## B2 HfRu (Pm-3m)
MS2 results
volume of the unit cell: 33.04 Å³
number of formula units Z: 1
volume per atom: 16.52 Å³

## GeMg₃O₄ (Cm)
rev-vdW-DF2 results
volume of the unit cell (16 atoms): 173.8 Å³